Computed values

1. Ba2RuAlO6 (#225): PBEsol (remark: not the ground state) volume of the conventional unit cell (40 atoms) 483.6 Å³
2. MgGaAt5 (#12): r2SCAN+rVV10 cell volume (28 atoms) 1077 Å³
3. AuBiSb (#198): r2SCAN+rVV10 cell volume V 316.3 Å³, number of formula units Z 4, volume per atom 26.36 Å³
4. CrBiS2 (#12): SevenNet-l3i5 (machine-learned potential) volume of the conventional unit cell 174.1 Å³, number of atoms in the cell 8
5. MnCoPtAl (#166): r²SCAN conventional cell volume (hexagonal axes) 316.6 Å³, number of formula units Z 6, volume per atom 13.19 Å³
6. GaB (#66): r²SCAN volume of the unit cell 1316 Å³, number of formula units Z 48
7. TaNbP2 (#7): PBEsol cell volume V 124.0 Å³, number of formula units Z 2
8. TiNb2O5 (#2): r2SCAN+U cell volume V 376.3 Å³, number of formula units Z 4
9. HgCdSSe (#156): PBE volume of the unit cell 113.3 Å³, number of formula units Z 1
10. ordered Al0.25Ga0.75N (#38): LDA unit cell volume (16 atoms) 181.3 Å³
11. GaY4N5 (Imm2): PET-OMat-S+D3(BJ) (machine-learned potential) volume of the conventional unit cell (20 atoms) 331.7 Å³
12. HfZr3CN2 (#44): PET-OMAD-S (machine-learned potential) volume of the conventional unit cell (14 atoms) 191.8 Å³, volume per atom 13.70 Å³
13. Mg2Au9 (#12): SevenNet-0 (machine-learned potential) unit cell volume 396.7 Å³, number of formula units Z 2
14. HoAu3 (#59): SCAN unit-cell volume 151.9 Å³, number of formula units Z 2, volume per atom 18.99 Å³
15. Cr5Ga2C3 (R-3m): PET-OMat-S (machine-learned potential) volume of the unit cell (hexagonal axes) 320.6 Å³, number of formula units Z 3, volume per atom 10.69 Å³
16. Li4Pt2PbSn (#115): r²SCAN unit cell volume (8 atoms) 130.0 Å³
17. Ru3Ir2Co2 (#166): MACE-MPA-0 (machine-learned potential) unit cell volume (hexagonal axes, 21 atoms) 281.0 Å³, volume per atom 13.38 Å³
18. ZrNbGe2Si2 (#5): PBEsol conventional cell volume 191.2 Å³, number of formula units Z 2
19. zinc-blende ZnSe (F-43m): vdW-DF-cx volume of the conventional unit cell 180.2 Å³, number of formula units Z 4
20. Na4GaI5 (#12): rev-vdW-DF2 conventional cell volume 684.0 Å³, number of atoms in the cell 20
21. Sn3GeO8 (#71): PBE unit cell volume 283.3 Å³, number of formula units Z 2, volume per atom 11.80 Å³
22. RuO4 (#15): rev-vdW-DF2 cell volume 306.1 Å³, number of atoms in the cell 20
23. Sb2Se2ICl (C2/m): BEEF-vdW unit cell volume 821.6 Å³, number of formula units Z 4
24. Ca2MgZn2 (#71): r²SCAN unit-cell volume (Z = 2) 249.6 Å³